Q: What does r2SCAN+rVV10 give for TlTmS2 in R-3m?
A: The effective mass of electrons is 0.86 m_0.

Task: estimate the BEEF-vdW result for Sr2ZnCdO2S2 in Cm.
Answer: effective mass of electrons 0.28 m_0

Task: estimate the DFT-r2SCAN result for BaInF5 in #19.
Answer: effective mass of electrons 0.59 m_0

Q: What does r2SCAN+U give for Ca2ScWO6 in #12?
A: The effective mass of electrons is 1.00 m_0.

Task: estimate the rVV10 result for SnGeAs2Se2 in #52 (remark: doubtful).
Answer: effective mass of electrons 0.35 m_0

Q: What does r2SCAN+U give for NaSrCrO4 in #11?
A: The effective mass of electrons is 14.00 m_0.

Q: What does DFT-r2SCAN give for Al2Ge2O7 in #12?
A: The effective mass of electrons is 0.37 m_0.

Q: What does r2SCAN+rVV10 give for C18H16CuNa2O16 in #2?
A: The effective mass of electrons is 47.00 m_0.

Task: estimate the DFT-r2SCAN result for Cs2LiCrH6 in #164.
Answer: effective mass of electrons 1.20 m_0

Q: What does DFT-r2SCAN give for Pb2Ag2Bi2Se3S3 in #6?
A: The effective mass of electrons is 0.32 m_0.

Task: estimate the r2SCAN+rVV10 result for C6H10ClN3 in #15.
Answer: effective mass of electrons 9.80 m_0

Q: What does DFT-r2SCAN give for K3TmSb2O6 in P-3m1?
A: The effective mass of electrons is 0.76 m_0.

Task: estimate the DFT-r2SCAN result for Ca2AlNbO6 in #87.
Answer: effective mass of electrons 1.50 m_0

Q: What does rSCAN give for SnBr2 in Pnma (+3% uniaxial strain along [001], other dimensions held)?
A: The effective mass of electrons is 0.64 m_0.

Task: estimate the r2SCAN+U result for Sr3CuMnO6 in #15.
Answer: effective mass of electrons 11.00 m_0

Task: estimate the r2SCAN+rVV10 result for C11H13ClN2O2 in #4.
Answer: effective mass of electrons 1.90 m_0

Q: What does r2SCAN+rVV10 give for LiBaScBr6 in #163?
A: The effective mass of electrons is 15.00 m_0.

Q: What does DFT-r2SCAN give for AgPdGaF6 in P42nm?
A: The effective mass of electrons is 47.00 m_0.

Q: What does DFT-PBEsol give for CaSbAsO6 in #162 (using the SrSbAsO6 cell parameters)?
A: The effective mass of electrons is 0.46 m_0.

Q: What does OFR2 give for CsCrSb2S7 in #5?
A: The effective mass of electrons is 0.41 m_0.

Q: What does r2SCAN+rVV10 give for C9H21O4P in #173?
A: The effective mass of electrons is 6.80 m_0.

Task: estimate the r2SCAN+U result for MnGeF6 in #14.
Answer: effective mass of electrons 0.61 m_0

Q: What does DFT-PBEsol give for ordered CdS0.2Se0.8 in #119?
A: The effective mass of electrons is 0.06 m_0.

Task: estimate the r2SCAN+rVV10 result for CuInTeS in #9.
Answer: effective mass of electrons 0.09 m_0

Task: estimate the r2SCAN+rVV10 result for CaGaAlSe4 in #125.
Answer: effective mass of electrons 0.37 m_0

Q: What does vdW-DF-cx give for CuMg2GaTe4 in #121?
A: The effective mass of electrons is 0.12 m_0.

Task: estimate the DFT-r2SCAN result for CeOS in #129.
Answer: effective mass of electrons 7.50 m_0

Task: estimate the DFT-r2SCAN result for CaAlAsO in P63mc.
Answer: effective mass of electrons 0.33 m_0

Q: What does DFT-r2SCAN give for Sr2TlTaO6 in #225?
A: The effective mass of electrons is 0.36 m_0.

Q: What does r2SCAN+rVV10 give for PtAuCl4 in P-1?
A: The effective mass of electrons is 2.30 m_0.

Q: What does rVV10 give for ZnCN2 in R-3m?
A: The effective mass of electrons is 0.63 m_0.

Task: estimate the r2SCAN+rVV10 result for BaLaAgS3 in Cmcm.
Answer: effective mass of electrons 0.82 m_0